At the PBEsol+DMFT level, monoclinic Ta2NbW2V4 in C2/m (on the lattice of Ta2NbW2Mo4) shows a Sommerfeld coefficient γ of 38.691 mJ/(mol K²).

At the PBEsol+DMFT level, the (001) face of orthorhombic Ta2Pd in Fmmm (12.8 Å film) shows a Sommerfeld coefficient γ of 8.073 mJ/(mol K²).